r2SCAN+rVV10 predicts that AuPbSn (P63mc) has a volume of the conventional unit cell (6 atoms) of 161.8 Å³.
PET-OMat-S (machine-learned potential) predicts that Br4 Cs1 Li2 Tl1 (I-42m) has a unit cell volume of 572.3 Å³ and a number of atoms in the cell of 16.
PBEsol gives Hf1 O4 Ti3 Zr4 (P3m1) a cell volume V (12 atoms) of 170.9 Å³ and a volume per atom of 14.24 Å³.
PET-OMat-S (machine-learned potential) gives MgCu2SiS2TeSe (P1) a unit cell volume of 175.1 Å³ and a number of formula units Z of 1.
PBEsol predicts that layered LiRhO2 has a unit cell volume (hexagonal axes) of 111.7 Å³ and a number of formula units Z of 3.
PET-OMat-S (machine-learned potential) gives Ag1 As3 Ge2 (Cc) a unit-cell volume of 599.1 Å³ and a number of formula units Z of 4.
PET-OMat-S (machine-learned potential) gives CuNiTe2 (R-3m) a conventional cell volume (hexagonal axes) of 235.2 Å³ and a number of formula units Z of 3.
PBEsol predicts that AlB2N3 (P3m1) has a cell volume V of 44.19 Å³ and a number of formula units Z of 1.
r²SCAN predicts that Nb3 Sb2 Ta3 (P4mm) has a unit-cell volume of 163.4 Å³, a number of formula units Z of 1 and a volume per atom of 20.42 Å³.
PBEsol predicts that Ge1 Ru2 Si3 (Pn-3m) has a unit cell volume of 184.3 Å³ and a number of formula units Z of 2.
MACE-MPA-0 (machine-learned potential) predicts that Ga1 Pd6 W1 (P4/mmm) has a unit-cell volume (Z = 1) of 121.4 Å³.
LDA predicts that stishovite (SiO2) (P42/mnm) has a conventional cell volume (Z = 2) of 46.31 Å³.
EAM (force field) gives Fe2CoPd (P4/mmm) a unit cell volume (4 atoms) of 50.00 Å³.
LDA predicts that krypton (Pm-3n) has a unit cell volume of 320.8 Å³, a number of atoms in the cell of 8 and a volume per atom of 40.10 Å³.
HSE06 gives P3 Ti7 (P6_3mc) a volume of the unit cell of 299.7 Å³ and a number of formula units Z of 2.
r²SCAN gives Co2 Gd4 Mg3 (P2/m) a unit cell volume of 222.8 Å³, a number of atoms in the cell of 9 and a volume per atom of 24.75 Å³.